Calculated properties

According to optB86b-vdW, Cs2AgBiCl6 double perovskite [Fm-3m] has a total magnetization of 0.00 μB per formula unit.

At the DFT (r2SCAN) level, rhombohedral Na4InPu3S8 (sodium indium plutonium sulfide) [R-3m] shows a total magnetization of 15.00 μB per formula unit.

At the DFT (r2SCAN) level, hexagonal Tl3Zr6N4 (thallium zirconium nitride) [P-6m2] shows a total magnetization of 0.00 μB per formula unit.

At the DFT (r2SCAN) level, rhombohedral KTlGa2O4 (potassium thallium gallium oxide) [R-3] shows a total magnetization of 0.00 μB per formula unit.

According to DFT (PBEsol), monoclinic Fe-Pt-Ni compound FePt2Ni4 [C2/m] (remark: another spin order may be lower) has a total magnetization of 6.10 μB per formula unit.

According to hybrid DFT (HSE06), orthorhombic CsTiSSe [Pmm2] (remark: another spin order may be lower) has a total magnetization of 1.0 μB per formula unit.

At the hybrid DFT (HSE06) level, cubic Ca2NiWO6 (calcium nickel tungsten oxide) [Fm-3m] (remark: other calculations of this phase find no net moment) shows a total magnetization of 2.00 μB per formula unit.

According to r2SCAN+rVV10, BaNb2WSe6 [R32] has a total magnetization of 0.00 μB per formula unit.

According to r2SCAN+U+rVV10, monoclinic Fe2PtCl8 (iron platinum chloride) [C2/m] has a total magnetization of 0.00 μB per formula unit.

At the DFT (r2SCAN) level, Zn7Be8OsS16 [P1] shows a total magnetization of 0.00 μB per formula unit.

According to r2SCAN+U, Ni3HfB2O8 [P21/c] has a total magnetization of 0.00 μB per formula unit.

At the optB86b-vdW level, Ca3Cu2O4Br2 [I4/mmm] shows a total magnetization of 0.00 μB per formula unit.